Calculations on CaPbBr4 (calcium lead bromide) in P2/m with r2SCAN+rVV10 yield an energy above hull of 20 meV/atom, a cohesive energy of 3.53 eV/atom, a density of 4.66 g/cm³ and a formation energy with spin-orbit coupling of -1.607 eV/atom.